First-principles data

Al1 Co2 Fe2 (R-3m) was studied in r2SCAN+rVV10, where its net moment per formula unit equals 8.47 μB.
Within r2SCAN, Ba2 Cu1 S3 (Cmc2_1) is found to have a total spin moment per formula unit of 0.00 μB.
Ga1 Rh6 Zn5 (C2/m) was studied in r2SCAN, where its magnetic moment equals 0.00 μB per formula unit.
Ba2Cu2O3 (C2/m) was studied in r2SCANh, where its total spin moment equals 0.00 μB/formula unit.
Ir1 O4 Pd1 (I4_1md) was studied in r2SCAN, where its magnetic moment equals 0.00 μB/formula unit.
H1 K1 Pb1 S2 (Cm) was studied in r2SCAN+rVV10, where its total magnetic moment equals 0.00 μB per formula unit.
Ag1 Ba1 P1 (P-6m2) was studied in PBEsol, where its magnetic moment equals 0.00 μB/formula unit.
B2 Ti3 Y2 (Pmmn) was studied in r2SCAN, where its magnetic moment equals 0.00 μB per formula unit.
Within rev-vdW-DF2, As2 In1 Se2 (R-3m) is found to have a net moment of 0.00 μB/formula unit.
Ba1 Pd4 Sb3 (Cmcm) was studied in r2SCAN, where its magnetic moment equals 0.00 μB/formula unit.
Within HSEsol, Ag3Co3Al2 (Pm) (remark: another spin order may be lower) is found to have a magnetic moment per formula unit of 4.9 μB.
Fe3 Hf4 Pt1 (Pmmm) was studied in PBEsol (remark: another spin order may be lower), where its total magnetic moment equals 1.63 μB/formula unit.
In3 Pt4 Sr2 (Cmce) was studied in r2SCAN, where its total spin moment equals 0.00 μB per formula unit.
Ir2 Mo1 Os2 (R-3m) was studied in LDA, where its total magnetic moment equals 0.00 μB per formula unit.
Within r2SCAN, La2 Mn1 N1 Zn1 (P4/mmm) is found to have a magnetic moment of 0.00 μB/formula unit.
Within r2SCAN, Cs1 Lu3 O5 (Pmmm) is found to have a net magnetic moment of 0.00 μB per formula unit.
Within LDA, Cr1 Ni5 (P-62m) is found to have a total magnetic moment of 0.01 μB/formula unit.
Within r2SCAN, Be71 W1 (P-62m) is found to have a total spin moment per formula unit of 0.00 μB.
Within PBE, MnNiAs (Pnma) is found to have a total magnetic moment of 0.00 μB per formula unit.
Co2 Cu2 Ru3 (C2/m) was studied in r2SCAN (remark: another spin order may be lower), where its magnetic moment equals 5.35 μB per formula unit.
TlPd2S3 (R-3m) was studied in r2SCAN, where its net moment per formula unit equals 0.00 μB.
Al2 Br6 Dy1 P1 (Cm) was studied in r2SCAN+rVV10 (remark: 4f moments left out), where its total magnetic moment equals 0.00 μB per formula unit.
Within r2SCAN, Au1 Mg3 (Pmmn) is found to have a total spin moment of 0.00 μB/formula unit.
Li1 N2 Ta1 (P-6m2) was studied in r2SCAN+rVV10, where its magnetic moment per formula unit equals 0.00 μB.
Mg3 Mn3 Se4 Te2 (P3m1) was studied in AM05 (remark: not the ground state), where its magnetic moment per formula unit equals 14.98 μB.
Within r2SCAN, Bi4 Hg3 Sb2 (C2/c) is found to have a magnetic moment of 0.00 μB/formula unit.
Mo1 Tc2 V6 (C2/m) was studied in r2SCAN, where its net magnetic moment equals 0.00 μB per formula unit.
Co3 Si1 (I4/mmm) was studied in BLYP (remark: another spin order may be lower), where its net moment per formula unit equals 2.55 μB.
Fe1 O6 Pb1 Sr1 Ta1 (F-43m) was studied in SCAN (remark: not the ground state), where its total magnetic moment per formula unit equals 5.0 μ_B.
Li2Pt3 (P63/mmc) was studied in r2SCAN, where its magnetic moment equals 0.00 μB per formula unit.
Pb2O(SO4) (C2/m) was studied in r2SCAN, where its total spin moment per formula unit equals 0.00 μB.
Ge7 P16 Se7 (Pm) was studied in r2SCAN+rVV10, where its total magnetic moment equals 0.00 μB/formula unit.